Computed values

Formula	Space group	Functional	Result
NiIrGaAl intermetallic	#99	r²SCAN	Ni 3d PDOS per atom integrated over occupied states 8.9; occupied Ni 3d band centre relative to E_F -2.35 eV; Ir 5d PDOS per atom integrated over occupied states 8.1; occupied Ir 5d band centre relative to E_F -3.67 eV; Ga 4s PDOS per atom integrated over occupied states 1.0; occupied Ga 4s band centre relative to E_F -8.34 eV
Ge2Sn2STe3	P4mm	PET-OMat-S (machine-learned potential)	volume 29 Å³/atom
ScNi2 on AlAs (001)	-	r²SCAN	interface energy per unit area 0.40 J m⁻²
Sr4Bi2O	I4/mmm	r2SCAN+rVV10	mean Bader effective charge Q_B of Sr 1.40 e; mean Bader effective charge Q_B of Bi -2.02 e; mean Bader effective charge Q_B of O -1.55 e
Ag6Al5 intermetallic	#1	r²SCAN	Fermi-level DOS projected onto Ag 4d orbitals (per eV per Ag atom) 0.060; Fermi-level DOS projected onto Al 3p orbitals (per eV per Al atom) 0.30
scandium copper silicide Sc3Cu4Si4	#71	r²SCAN	DOS at E_F 0.39 per eV per atom
calcium copper gold germanide Ca2Cu4AuGe3	#115	r²SCAN	Fermi-level DOS projected onto Ca 3d orbitals (per eV per Ca atom) 0.30; Fermi-level DOS projected onto Cu 3d orbitals (per eV per Cu atom) 0.13; Fermi-level DOS projected onto Au 5d orbitals (per eV per Au atom) 0.11; Fermi-level DOS projected onto Ge 4s orbitals (per eV per Ge atom) 0.038; Fermi-level DOS projected onto Ge 4p orbitals (per eV per Ge atom) 0.57
Nb6PdPt intermetallic	#139	r²SCAN	ρλ figure of merit along the worst transport axis 11.8 ×10⁻¹⁶ Ω m²